{"formula": "NaCl", "expt.": "C44 = 13 GPa (single crystal), C66 = 12.8 GPa (single crystal)", "xc": "r²SCANh", "single-crystal elastic constant C33 [GPa]": 58.9, "single-crystal elastic constant C44 [GPa]": 13.7, "single-crystal elastic constant C66 [GPa]": 13.7}
{"formula": "orthorhombic ZnPt3O6", "sg": "Cmmm", "case": "Zn vacancy defect, chemical potential limit: equilibrium with host decomposition phases", "xc": "r²SCAN with HSE06 band edges", "remark": "further charges may be stable", "energy of formation for net charge 0 with the electron chemical potential at the VBM [eV]": 2.14, "energy of formation for net charge -1 with the electron chemical potential at the VBM [eV]": 2.19, "energy of formation for net charge -2 with the electron chemical potential at the VBM [eV]": 2.38}
{"formula": "monoclinic C3Se2Cl4", "sg": "P2_1/m", "case": "neutral C vacancy defect (next to 2 C), 36-site supercell, all Δμ = 0 relative to the elemental phases", "xc": "rVV10", "ΔEf [eV]": 2.01}
{"formula": "monoclinic Sc4GeTe2Se", "sg": "P2/m", "xc": "DFT (r2SCAN)", "minimum Sc–Ge interatomic distance [Å]": 2.67, "minimum Sc–Se interatomic distance [Å]": 2.75, "minimum Sc–Te interatomic distance [Å]": 2.94}